compound	symmetry	system	functional	result
Pd2GaTe3	P-3m1, trigonal	-	r2SCAN+rVV10	states at Fermi level with spin-orbit coupling 0.32 per eV per atom
B2 CoSi	-	uniaxial strain ε = +1% along [001]	HSE12s	magnetic moment 0.47 μB per atom